Simulation summary

Calculations on orthorhombic indium vanadium oxide In2VO5 in Cmcm with r2SCAN+U yield a CBM effective mass of 5.80 mₑ.